First-principles data

Formula; Symmetry; Theory; Result
monoclinic MnCuCaTe₃; P2₁/m, No. 11; r2SCAN+rVV10; "electric field gradient Vzz at Ca 1.67 ×10²¹ V/m²; quadrupole asymmetry parameter for calcium 0.18; modulus of the calcium nuclear quadrupole coupling e²Qq/h 1.65 MHz; max. NQR freq. (Ca) 0.352 MHz; electric field gradient Vzz at Cu -1.62 ×10²¹ V/m²; quadrupole asymmetry parameter for copper 0.53"
BaSrPt4; F-43m; r2SCAN; "partial DOS of Ba 5d states at EF per eV and Ba atom 0.41; partial DOS of Sr 4d states at EF per eV and Sr atom 0.27; partial DOS of Pt 5d states at EF per eV and Pt atom 0.51"